Simulation summary

compound & symmetry & case & method & remark & result \\
\hline
Ta2IrTe6 & C2/m & - & r2SCAN+rVV10 & - & avg. Im ε_inter for λ from 800 to 2500 nm 23 \\
Mg4SrRb & F-43m & lattice fixed to that of BaSrMg4 & r2SCAN+D3(BJ) & doubtful & density of electronic states g(E) within roughly 0.2 eV on either side of the Fermi level 0.766 states/eV per atom \\
LiScVF6 & P42nm & - & r2SCAN+U & - & effective density of states in the valence band at 300 K 1.2e+21 cm⁻³; energy offset ΔE to the next same-spin valence band 0.00 eV \\
CrLaO3 & R-3c & - & r2SCAN+U & - & conduction-band effective mass parallel to the ab plane 0.96 m₀; electron mass parallel to the c-axis 1.1 m₀ \\
MgPo & P6_3mc & type: NiAs & r2SCAN & - & ΔE (NiAs-type phase − this phase) 53 meV per atom \\
Zn3Mg2Sc & P-3m1 & - & r2SCAN & - & shortest Sc–Zn distance 2.80 Å; shortest Mg–Zn distance 2.81 Å \\
Ca3Si5 & P-62m & - & r2SCAN & - & V/N 22.3 Å3/atom \\
ordered Ga0.25Al0.75As0.5Sb0.25P0.25 & Pm & - & PBEsol & - & electron effective mass 0.18 m₀ \\
SnNb14Sb & Cmmm & - & r2SCAN & - & bare plasma frequency ωpl 4.41 eV; Fermi velocity vF (rms) 4.14 ×10⁵ m/s; ρ·λ 11.1 ×10⁻¹⁶ Ω m²; lowest free-carrier plasma energy 3.80 eV; largest intraband plasma frequency 5.38 eV; electrical resistivity times electron mean free path (ρ·λ) for transport along the best axis 7.36 ×10⁻¹⁶ Ω m² \\
Ga2V2Nb & P4/mbm & - & r2SCAN & - & per-atom electron population of the occupied Nb(4d) states 4.3; centre of gravity of the occupied Nb 4d states with respect to the Fermi energy -1.78 eV; per-atom electron population of the occupied V(3d) states 3.9; centre of gravity of the occupied V 3d states with respect to the Fermi energy -1.45 eV; per-atom electron population of the occupied Ga(4s) states 1.1; centre of gravity of the occupied Ga 4s states with respect to the Fermi energy -7.07 eV \\
SnZnCd & P6_3mc & - & PET-MAD-S 1.6 (machine-learned potential) & - & heat of formation 0.11 eV per atom \\
Ir3Rh3Mg2B4 & Pm & - & r2SCAN & - & rigidity modulus 107 GPa; elastic modulus 275 GPa; transverse contraction ratio 0.29; theoretical density 10.8 g/cm3; bulk modulus (K) 211 GPa \\
Pd5SbAs & P4/mmm & - & r2SCAN & - & unscreened Drude ħω_p 4.77 eV; minimum Drude plasma frequency over polarization directions 4.62 eV; energy of the lowest plasmon mode 19.16 eV; −Re(ε)/Im(ε) at a wavelength of 633 nm 0.13; solar absorptance of an opaque sample 41 %; VLT (10 nm film) 26 % \\
HP2-SiS2 & - & point defect S_Si, Wyckoff 4e, x = 0.2, y = 0.13, z = 0.66 & r2SCAN with HSE06 band edges & - & number of unpaired electrons per defect of charge +2 0.00; number of unpaired electrons per defect of charge +1 1; number of unpaired electrons per defect of charge 0 0.00; number of unpaired electrons per defect of charge -1 1; number of unpaired electrons per defect of charge -2 0.00 \\
Mo2DyCsO8 & P2/c & - & r2SCAN & 4f levels left out & E above hull 0.0 meV per atom; theoretical density 5.28 g/cm3 \\
2H-SnS2(0001) surface & P-3m1 & S termination above Sn & r2SCAN+rVV10 & - & computed energy gap at the surface 1.73 eV \\